Q: What does r2SCAN meta-GGA give for δ′-Ti₂N?
A: The shortest Ti–N distance is 2.05 angstrom.